Computed values

r²SCAN+U predicts that AgNiF3 (Cmcm) has an elastic shear modulus of 24.4 GPa, a Young's modulus (Y) of 67.1 GPa, a ν of 0.38, a volumetric mass density of 6.15 g/cm3, a bulk modulus (K) of 87.9 GPa and a universal anisotropy of 0.94. r²SCAN+U+rVV10 gives Mn(AsF6)2 (P-1) an electron effective mass at 11° from the normal to the ac plane of 0.78 m_0, a conduction-band effective mass at 3° from the a axis of 0.87 m_0 and a m_e* (7° from c*) of 0.97 m_0. r²SCAN predicts that cubic HfAgAuZn (F-43m, cubic) has an ω_p of 4.59 eV, a root mean square (RMS) electron velocity on the Fermi surface of 5.90 ×10⁵ m/s and a product of resistivity and mean free path of 14.7 ×10⁻¹⁶ Ω m². PET-MAD-S 1.6 (machine-learned potential) predicts that TiIrGe (P-62m) has a formation enthalpy of -0.78 eV/atom. r²SCAN and r²SCAN+rVV10 gives orthorhombic AgPSe2 (P212121, orthorhombic) a high-frequency dielectric constant of 7.74, an ε_ionic of 1.98, a refractive index (RI) of 2.78, a refractive index anisotropy (Δn) of 0.408, a reflectivity below the band gap of 0.222 and an optical polarizability of 16.9 Å³ per formula unit. r²SCAN predicts that SrCa3Mg3 (Cmmm) has a formation enthalpy of 0.01 eV/atom. r²SCAN+rVV10 predicts that triclinic copper(II) hexafluoroantimonate (P-1, triclinic) has an incompressibility of 29 GPa. r²SCAN predicts that monoclinic LaRuH5 (P21/m, monoclinic) has a spectral position of the reflectivity minimum of 610 nm and a reflectance at the local minimum of the reflection spectrum of 25 %. r²SCAN predicts that tetragonal BiF4 (I41/amd, tetragonal) has an ω_p of 1.26 eV, a root mean square (RMS) electron velocity on the Fermi surface of 2.82 ×10⁵ m/s, a product of resistivity and mean free path of 93.6 ×10⁻¹⁶ Ω m², a lowest free-carrier plasma energy of 0.75 eV, a Drude plasma energy (maximum over directions) of 1.44 eV and a resistivity–mean free path product along the best axis of 77.4 ×10⁻¹⁶ Ω m². vdW-DF2 gives trigonal V3Mo2Cr4 (P-3m1, trigonal) (remark: doubtful: it includes the strain energy of another functional's geometry) a formation enthalpy of 0.03 eV/atom. r²SCAN predicts that monoclinic Mg2FeRuAs2 (C2/m, monoclinic) has an elastic shear modulus of 44.0 GPa, a Young's modulus (Y) of 115 GPa, a ν of 0.31, a volumetric mass density of 5.92 g/cm3, a bulk modulus (K) of 99.3 GPa and a universal anisotropy of 0.13. r²SCAN+U+rVV10 gives tetragonal Cs2TiI5 (I4mm, tetragonal) a hole effective mass m_h* in the (001) plane of 3.5 m_0. PBEsol+DMFT predicts that rhombohedral ZrNb2CrC4 (R3m, rhombohedral) has a largest persistent d-electron local moment in the paramagnet of 1.251 Bohr magnetons, a maximum equal-time d-shell moment of 2.214 Bohr magnetons and a quasiparticle mass renormalization of 2.260. r²SCAN predicts that CoAgInSb (P2/m) has a D(E) averaged from about 0.2 eV below to about 0.2 eV above E_F of 0.541 states/eV per atom. r²SCAN predicts that La3FeAl3Ge2 (P-62m) has an absolute value of the nuclear quadrupole coupling constant of germanium of 56.3 MHz and a highest Ge NQR frequency of 9.38 MHz. r²SCAN gives orthorhombic Y3Sc (Pmm2, orthorhombic) an avg. Bader vol. (Y) of 30.8 Å3 and an avg. Bader vol. (Sc) of 31.4 Å3. GGA-PBEsol predicts that tetragonal Lu2Fe2O3Se2 (I4/mmm, tetragonal) has a magnetization M of 0.69 μ_B/atom. r²SCAN+rVV10 with HSE06 band edges gives interstitial H in MgZnTe2 (I-42d) (in the growth that favours it most) a formation energy at the VBM for charge state +1 of 0.90 eV and a formation energy at the VBM for charge state -1 of 3.20 eV. r²SCAN+rVV10 shifted to the HSE06 gap predicts that monoclinic Cs2PbZn2S4 (C2/m, monoclinic) has a zero-frequency electronic refractive index of 2.33, a high-frequency dielectric constant of 5.41, a refractive index at 589 nm of 2.46, a long-wavelength birefringence of 0.107, a double refraction for 589 nm light of 0.131 and an optical absorption edge at 1 μm⁻¹ (direct transitions only) of 3.08 eV. r²SCAN predicts that tetragonal Pd7GaAs2 (I4/mmm, tetragonal) has a formation enthalpy of -0.44 eV/atom. r²SCAN predicts that Y4ZrPd15 (P4/mmm) has a number of electrons in occupied 4d states per Y atom of 2.0, a mean energy of the filled yttrium 4d states measured from the Fermi level of -2.80 eV, a number of electrons in occupied 4d states per Zr atom of 2.7, a mean energy of the filled zirconium 4d states measured from the Fermi level of -3.09 eV, a number of electrons in occupied 4d states per Pd atom of 9.3 and a mean energy of the filled palladium 4d states measured from the Fermi level of -2.70 eV. r²SCAN+U predicts that monoclinic Rb4K2Fe2O5 (C2/m, monoclinic) has an incompressibility of 36 GPa. r²SCAN+rVV10 with HSE06 band edges gives the Rh(111)–K-ended cubic perovskite-structured KMgF3(001) interface a Schottky barrier Φ_n of 5.53 eV. r²SCAN+rVV10 gives KAsSeS (Cc) a principal component of the electric field gradient at the potassium site of 1.98 ×10²¹ V/m², a K quadrupolar asymmetry parameter η_Q of 0.42, an absolute value of the nuclear quadrupole coupling constant of potassium of 2.89 MHz, a highest K NQR frequency of 1.49 MHz, a principal component of the electric field gradient at the arsenic site of -21.3 ×10²¹ V/m² and an As quadrupolar asymmetry parameter η_Q of 0.34. r²SCAN+rVV10 with HSE06 band edges gives rock-salt NbN(100) on top of monoclinic As2Te3(001) (remark: this method failed a lab check: a barrier's change between two metals on one substrate) a Schottky barrier Φ_n of 0.243 eV and a Schottky barrier Φ_p of 0.422 eV. r²SCAN predicts that TbS (Fm-3m) has an incompressibility of 104 GPa. HISS predicts that tetragonal CuRhAl2 (P4/mmm, tetragonal) has a theoretical band-gap energy of 0.00 eV. GGA-PBEsol predicts that a (1 0 0) slab of tetragonal Y2ZrP3 (I4/mmm, tetragonal) (5.8 Å film) has a work function φ of 3.80 eV. r²SCAN+rVV10 predicts that GaTeS3 (P21/c) has a C11 of 34.6 GPa, a C12 of 10.3 GPa, a C13 of 17.2 GPa, a C22 of 47.0 GPa, a C23 of 5.1 GPa and a C33 of 55.4 GPa. r²SCAN gives trigonal Sr9Sn3N2 (P-3m1, trigonal) a spin contribution to the total magnetic moment with SOC of 0.84 μB per formula unit. r²SCAN gives tetragonal NdCoSb2 (P4/nmm, tetragonal) a C11 of 139 GPa, a C12 of 51.0 GPa, a C13 of 44.4 GPa, a C33 of 113 GPa, a C44 of 38.8 GPa and a C66 of 46.8 GPa. r²SCAN+rVV10 predicts that tetragonal In3SnSe4 (I4/mmm, tetragonal) has a real part of the relative permittivity at 633 nm of 3.5 and an ε_2 at 633 nm of 6.9.